First-principles data

DFT (r2SCAN) gives Dy₂Ni₃B₆ (Cmmm) a real part of the dielectric function at 633 nm of -5.2 and an optical dielectric constant (imaginary part, 633 nm) of 18. DFT (r2SCAN) gives YRh₆Ge₄ (P-6m2) a real part of the dielectric function at 633 nm of 0.77 and an optical dielectric constant (imaginary part, 633 nm) of 21. DFT (r2SCAN) gives Ba₃Au₂In₇ (R-3m) a real part of the dielectric function at 633 nm of -9.9 and an optical dielectric constant (imaginary part, 633 nm) of 18. DFT (r2SCAN) predicts that BaCaPd₂Ga₂ (P-3m1) has a real part of the dielectric function at 633 nm of -9.5 and an optical dielectric constant (imaginary part, 633 nm) of 8.4. DFT (r2SCAN) gives BaYPd2As2 (P-3m1) a real part of the dielectric function at 633 nm of 4.5 and an optical dielectric constant (imaginary part, 633 nm) of 16. DFT (r2SCAN) gives Ca2PdP (P21/m) a real part of the dielectric function at 633 nm of 9.1 and an optical dielectric constant (imaginary part, 633 nm) of 12. r2SCAN+U predicts that La-4310 (Cmce) has a real part of the dielectric function at 633 nm of 2.5 and an optical dielectric constant (imaginary part, 633 nm) of 1.9. DFT (r2SCAN) predicts that MoZnGa₂ (I4/mmm) has a real part of the dielectric function at 633 nm of 25 and an optical dielectric constant (imaginary part, 633 nm) of 12.